Simulation summary

compound & space group & functional & remark & result \\
\hline
BaY2MnO5 & #62 & r²SCAN+U & - & cell volume V 510.1 Å³; number of atoms in the cell 36 \\
MgSnN2 & #115 & r²SCAN+rVV10 & - & unit cell volume (Z = 1) 55.16 Å³; volume per atom 13.79 Å³ \\
Mg4SiGeO8 & #216 & DFT-HSE06 & - & unit-cell volume 542.0 Å³; number of formula units Z 4; volume per atom 9.679 Å³ \\
WTiC & P-3m1 & PET-MAD-S 1.6 (machine-learned potential) & - & cell volume V (6 atoms) 75.83 Å³; volume per atom 12.64 Å³ \\
GeSiN2O & P21 & DFT-PBE & - & unit cell volume (10 atoms) 132.0 Å³ \\
B82 Ni2In & - & DFT-r2SCAN & - & volume of the unit cell 81.89 Å³; number of atoms in the cell 6; volume per atom 13.65 Å³ \\
Ba4Bi3SbO10 & #1 & DFT-r2SCAN & - & conventional cell volume (18 atoms) 336.7 Å³ \\
PtNi2Ga & #119 & DFT-PBEsol & - & volume of the unit cell 98.66 Å³; number of formula units Z 2 \\
ScNi4As2 & P42/mnm & DFT-PBEsol & - & conventional cell volume (Z = 2) 181.4 Å³; volume per atom 12.96 Å³ \\
Pb3ZnSnS5 & #160 & DFT-PBEsol & - & unit cell volume (hexagonal axes, 30 atoms) 693.9 Å³ \\
BiSbSeTe2 & #160 & PET-OMat-S+D3(BJ) (machine-learned potential) & - & conventional cell volume (hexagonal axes) 459.3 Å³; number of atoms in the cell 15; volume per atom 30.62 Å³ \\
Ag2Cu3 & #166 & EAM (force field) & - & unit cell volume (hexagonal axes) 215.6 Å³; number of atoms in the cell 15 \\
Co2IrPd & #11 & DFT-r2SCAN & - & cell volume 103.9 Å³; number of atoms in the cell 8 \\
AlGaMgO4 & #74 & DFT-r2SCAN & - & cell volume V 277.2 Å³; number of atoms in the cell 28 \\
BiScO4 & #109 & DFT-HSE06 & - & unit cell volume 307.4 Å³; number of formula units Z 4; volume per atom 12.81 Å³ \\
Fr3H2I & P-3m1 & r²SCAN+rVV10 & - & unit-cell volume (6 atoms) 244.7 Å³; volume per atom 40.79 Å³ \\
RbNbO3 & #9 & DFT-r2SCAN & - & unit cell volume 620.4 Å³; number of atoms in the cell 40; volume per atom 15.51 Å³ \\
InAlCm2O6 & #14 & DFT-r2SCAN & - & unit cell volume (20 atoms) 242.4 Å³ \\
anti-Ruddlesden-Popper Ca4Sb2O & I4/mmm & DFT-r2SCAN & - & cell volume 357.4 Å³; number of atoms in the cell 14 \\
NpRh2Al2 & I4/mmm & DFT-PBE & - & cell volume V 181.6 Å³; number of formula units Z 2 \\
L21 MnPd2Al & - & PET-OMat-S (machine-learned potential) & - & volume of the unit cell 235.7 Å³; number of atoms in the cell 16 \\
Ni2GeSi & #4 & DFT-PBEsol & - & unit cell volume 95.40 Å³; number of formula units Z 2; volume per atom 11.92 Å³ \\
Ca2Si3O8 & #12 & DFT-r2SCAN & - & volume of the unit cell 271.3 Å³; number of atoms in the cell 26; volume per atom 10.43 Å³ \\
Mg2ZnNiO4 & #6 & DFT-r2SCAN & - & conventional cell volume 93.49 Å³; number of atoms in the cell 8 \\
Rh2P & Fm-3m & MACE-MPA-0 (machine-learned potential) & - & unit cell volume 168.4 Å³; number of atoms in the cell 12 \\
Mn3Co2Ge3 & #193 & DFT-r2SCAN & - & cell volume (16 atoms) 209.8 Å³ \\
ScPt2Ga & P4/mmm & DFT-r2SCAN & - & unit cell volume 65.19 Å³; number of atoms in the cell 4; volume per atom 16.30 Å³ \\
KScSiO4 & P63 & SevenNet-l3i5 (machine-learned potential) & - & cell volume V (14 atoms) 245.2 Å³ \\
Ni2Mo3O8 & #186 & DFT-r2SCAN & doubtful: a label or description may not fit the structure that was computed & unit-cell volume 290.2 Å³; number of formula units Z 2 \\
Ag2Mn3VO8 & R-3m & DFT-PBEsol & - & volume of the unit cell (hexagonal axes) 459.9 Å³; number of formula units Z 3; volume per atom 10.95 Å³ \\
Ag2HgGeS4 & #121 & DFT-r2SCAN & - & unit-cell volume 370.4 Å³; number of formula units Z 2; volume per atom 23.15 Å³ \\
Hf2ZrIn & #123 & DFT-PBEsol & - & cell volume V 86.70 Å³; number of formula units Z 1 \\